Simulation summary

| Crystal | Space group | Method | Result |
|---|---|---|---|
| tetragonal InCuAu2 | #139 | rSCAN | unit cell volume (8 atoms) 136.5 Å³ |
| trigonal Co7Ru5 | #156 | PET-OMat-S (machine-learned potential) | unit cell volume 146.7 Å³; number of atoms in the cell 12; volume per atom 12.22 Å³ |
| CaLa2Ga | P4/mmm | r²SCAN | unit cell volume 121.9 Å³; number of atoms in the cell 4 |
| tetragonal Ga3Co5 | #123 | r²SCAN | unit cell volume (8 atoms) 93.52 Å³; volume per atom 11.69 Å³ |
| DyVO4 | I41/amd | r2SCAN+rVV10 | unit cell volume 315.1 Å³; number of atoms in the cell 24 |
| B20 RuGe | #198 | GGA-PBEsol | unit cell volume (Z = 4) 112.6 Å³ |
| monoclinic Pt2ZrS6 | #12 | rev-vdW-DF2 | unit cell volume 356.8 Å³; number of formula units Z 2 |
| tetragonal Ni2Ir3Co3Si4 | #121 | PET-OMat-S (machine-learned potential) | unit cell volume 324.2 Å³; number of formula units Z 2 |
| Ga2PAs | Pmc21 | r²SCAN | unit cell volume 171.6 Å³; number of formula units Z 2 |
| orthorhombic CoSc2Si | #38 | r²SCAN | unit cell volume (Z = 2) 139.2 Å³ |
| monoclinic Ru2CuOI6 | #13 | r2SCAN+rVV10 | unit cell volume 2342 Å³; number of formula units Z 8; volume per atom 29.28 Å³ |
| tetragonal CdMgS2 | #122 | MACE-MPA-0 (machine-learned potential) | unit cell volume 393.7 Å³; number of formula units Z 4 |